{"compound": "SrYF5", "space_group": "C2/c", "system": "F interstitial (F(i))", "method": "r2SCAN with HSE06 band edges", "unpaired-spin count for q = +1": 0.00, "unpaired-spin count for q = 0": 1, "unpaired-spin count for q = -1": 0.00}
{"compound": "MgScGaO4", "space_group": "Imma", "system": "Zn substitutional on Sc (Zn(Sc))", "method": "r2SCAN with HSE06 band edges", "remark": "further charges may be stable", "unpaired-spin count for q = 0": 1, "unpaired-spin count for q = -1": 0.00}
{"compound": "MgPdPt2O6", "space_group": "Cmmm", "system": "O vacancy, site 8p at 0.21 0.37 0", "method": "r2SCAN with HSE06 band edges", "remark": "further charges may be stable", "unpaired-spin count for q = 0": 0.00, "unpaired-spin count for q = -1": 1}
{"compound": "Y3ScO6", "space_group": "R-3", "system": "O vacancy, site 18f at 0.03 0.21 0.4", "method": "r2SCAN with HSE06 band edges", "remark": "further charges may be stable", "unpaired-spin count for q = +2": 0.00, "unpaired-spin count for q = +1": 1, "unpaired-spin count for q = 0": 0.00, "unpaired-spin count for q = -1": 1}
{"compound": "Hf3O3N2", "space_group": "Cmcm", "system": "O interstitial (O(i))", "method": "r2SCAN with HSE06 band edges", "remark": "further charges may be stable", "unpaired-spin count for q = +1": 1, "unpaired-spin count for q = 0": 0.00, "unpaired-spin count for q = -2": 0.00}
{"compound": "Nd2Ti2O5S2", "space_group": "I4/mmm", "system": "O-on-S antisite (O(S))", "method": "r2SCAN with HSE06 band edges", "unpaired-spin count for q = +1": 1, "unpaired-spin count for q = 0": 0.00}
{"compound": "Cu2CdGeTeS3", "space_group": "Cm", "system": "Fe substitutional on Cu (Fe(Cu))", "method": "r2SCAN with HSE06 band edges", "unpaired-spin count for q = +1": 4, "unpaired-spin count for q = 0": 3}
{"compound": "SrCuSF", "space_group": "P4/nmm", "system": "vanadium substitutional on Cu", "method": "r2SCAN with HSE06 band edges", "remark": "further charges may be stable", "unpaired-spin count for q = +2": 2, "unpaired-spin count for q = +1": 3, "unpaired-spin count for q = 0": 4, "unpaired-spin count for q = -1": 5}
{"compound": "scandium oxysulfide", "space_group": "P63/mmc", "system": "O vacancy (V(O))", "method": "r2SCAN with HSE06 band edges", "remark": "further charges may be stable", "unpaired-spin count for q = +2": 0.00, "unpaired-spin count for q = +1": 1, "unpaired-spin count for q = 0": 0.00}
{"compound": "lithium hexafluorohafnate", "space_group": "P-31m", "system": "F interstitial (F(i))", "method": "r2SCAN with HSE06 band edges", "unpaired-spin count for q = +2": 3, "unpaired-spin count for q = +1": 0.00, "unpaired-spin count for q = 0": 1, "unpaired-spin count for q = -1": 0.00}
{"compound": "CaBi2O4", "space_group": "C2/c", "system": "La on Ca's site, site 8f at 0.05 0.1 0.42", "method": "r2SCAN with HSE06 band edges", "unpaired-spin count for q = +1": 0.00, "unpaired-spin count for q = 0": 1, "unpaired-spin count for q = -1": 0.00}
{"compound": "InGaAlSb3", "space_group": "Imm2", "system": "Al vacancy (V(Al))", "method": "r2SCAN+rVV10 with HSE06 band edges", "unpaired-spin count for q = 0": 1, "unpaired-spin count for q = -2": 1, "unpaired-spin count for q = -3": 0.00}
{"compound": "Nb3Sb2Te5", "space_group": "I-43m", "system": "Te vacancy (V(Te)), 8c site (0.34, 0.34, 0.34)", "method": "r2SCAN with HSE06 band edges", "unpaired-spin count for q = +2": 0.00, "unpaired-spin count for q = +1": 1, "unpaired-spin count for q = 0": 0.00, "unpaired-spin count for q = -1": 1, "unpaired-spin count for q = -2": 0.00, "unpaired-spin count for q = -3": 1}
{"compound": "bismuth orthoborate", "space_group": "P21/c", "system": "B vacancy (V(B))", "method": "r2SCAN with HSE06 band edges", "unpaired-spin count for q = +2": 1, "unpaired-spin count for q = +1": 0.00, "unpaired-spin count for q = -1": 0.00, "unpaired-spin count for q = -3": 0.00}
{"compound": "Li6Ho(BO3)3", "space_group": "P21/c", "system": "Mg on Li's site, site 4e at 0.22 0.21 0.87", "method": "r2SCAN with HSE06 band edges", "unpaired-spin count for q = +1": 0.00, "unpaired-spin count for q = 0": 1, "unpaired-spin count for q = -1": 0.00}
{"compound": "BeZnSi2As4", "space_group": "I-4", "system": "Si-on-Be antisite (Si(Be))", "method": "r2SCAN with HSE06 band edges", "remark": "further charges may be stable", "unpaired-spin count for q = +2": 0.00, "unpaired-spin count for q = +1": 1, "unpaired-spin count for q = 0": 0.00}
{"compound": "inverse spinel Mg2SnO4", "space_group": "Imma", "system": "Mg on Sn's site", "method": "r2SCAN with HSE06 band edges", "remark": "further charges may be stable", "unpaired-spin count for q = -1": 1, "unpaired-spin count for q = -2": 0.00}
{"compound": "CaMgSe2", "space_group": "R-3m", "system": "Se vacancy (V(Se))", "method": "r2SCAN with HSE06 band edges", "remark": "further charges may be stable", "unpaired-spin count for q = +2": 0.00, "unpaired-spin count for q = +1": 1, "unpaired-spin count for q = 0": 0.00}
{"compound": "ilmenite TiSnO3", "system": "Ti-on-Sn antisite (Ti(Sn))", "method": "r2SCAN+rVV10 with HSE06 band edges", "remark": "further charges may be stable", "unpaired-spin count for q = +2": 0.00, "unpaired-spin count for q = +1": 1}
{"compound": "Zn4V2O9", "space_group": "P21", "system": "interstitial H", "method": "r2SCAN with HSE06 band edges", "unpaired-spin count for q = +1": 0.00, "unpaired-spin count for q = 0": 1}
{"compound": "scandium tellurate", "space_group": "P42/mnm", "system": "Sc vacancy (V(Sc))", "method": "r2SCAN with HSE06 band edges", "remark": "further charges may be stable", "unpaired-spin count for q = +3": 0.00, "unpaired-spin count for q = +1": 0.00, "unpaired-spin count for q = -2": 1, "unpaired-spin count for q = -3": 0.00}
{"compound": "SrSiN2", "space_group": "P21/c", "system": "Si on N's site, site 4e at 0.28 0.73 0.12", "method": "r2SCAN with HSE06 band edges", "remark": "further charges may be stable", "unpaired-spin count for q = +3": 0.00, "unpaired-spin count for q = 0": 1, "unpaired-spin count for q = -1": 0.00}
{"compound": "lithium azide", "space_group": "C2/m", "system": "N vacancy (V(N)), 2d site at (0, 0.5, 0.5)", "method": "r2SCAN with HSE06 band edges", "unpaired-spin count for q = +1": 0.00, "unpaired-spin count for q = 0": 1, "unpaired-spin count for q = -1": 2}
{"compound": "Cs3LiTi7O16", "space_group": "P1", "system": "Cs vacancy (V(Cs)), Wyckoff position 1a (0, 0, 0)", "method": "r2SCAN with HSE06 band edges", "remark": "further charges may be stable", "unpaired-spin count for q = +2": 1, "unpaired-spin count for q = -1": 0.00}
{"compound": "barium trimolybdate", "space_group": "P21/c", "system": "Ba vacancy (V(Ba))", "method": "r2SCAN with HSE06 band edges", "unpaired-spin count for q = +4": 0.00, "unpaired-spin count for q = +3": 1, "unpaired-spin count for q = +2": 2, "unpaired-spin count for q = -2": 0.00}
{"compound": "cesium tetraazidopalladate(II)", "space_group": "P21/c", "system": "Cs vacancy (V(Cs))", "method": "r2SCAN with HSE06 band edges", "remark": "further charges may be stable", "unpaired-spin count for q = 0": 1, "unpaired-spin count for q = -1": 0.00}
{"compound": "LiGaSi2O6 clinopyroxene", "space_group": "C2/c", "system": "Si-on-Ga antisite (Si(Ga))", "method": "r2SCAN with HSE06 band edges", "remark": "further charges may be stable; The perfect crystal gains by a distortion that a defect or a carrier set off in another calculation, so it is probably unstable at 0 K, and these numbers are for the undistorted form", "unpaired-spin count for q = +1": 0.00, "unpaired-spin count for q = 0": 1}
{"compound": "Ba2Al2O5", "space_group": "Imma", "system": "O vacancy (V(O)), 4c site (0.25, 0.25, 0.25)", "method": "r2SCAN with HSE06 band edges", "remark": "further charges may be stable; The perfect crystal gains by a distortion that a defect or a carrier set off in another calculation, so it is probably unstable at 0 K, and these numbers are for the undistorted form; From another starting structure this defect rearranged the whole cell, so a lower form exists, its energies are upper limits, and its levels may be wrong", "unpaired-spin count for q = +2": 0.00, "unpaired-spin count for q = +1": 1, "unpaired-spin count for q = 0": 0.00}
{"compound": "Lu6WO12", "space_group": "R-3", "system": "Lu interstitial (Lu(i))", "method": "r2SCAN with HSE06 band edges", "unpaired-spin count for q = +3": 0.00, "unpaired-spin count for q = +2": 1}
{"compound": "Mg2ZnS3", "space_group": "Cc", "system": "Li substitutional on Mg (Li(Mg)), Wyckoff position 4a (0, 0.08, 0)", "method": "r2SCAN with HSE06 band edges", "unpaired-spin count for q = +1": 0.00, "unpaired-spin count for q = 0": 1, "unpaired-spin count for q = -1": 0.00}
{"compound": "La4N2Se3", "space_group": "C2/c", "system": "La vacancy (V(La)), frac. coords [0.16, 0.42, 0.57], Wyckoff symbol 8f", "method": "r2SCAN+rVV10 with HSE06 band edges", "unpaired-spin count for q = +3": 0.00, "unpaired-spin count for q = +2": 1, "unpaired-spin count for q = +1": 0.00, "unpaired-spin count for q = -3": 0.00}
{"compound": "CaTi2O5", "space_group": "Pbam", "system": "Ca vacancy (V(Ca))", "method": "r2SCAN with HSE06 band edges", "remark": "further charges may be stable", "unpaired-spin count for q = +4": 0.00, "unpaired-spin count for q = +2": 2, "unpaired-spin count for q = -2": 0.00}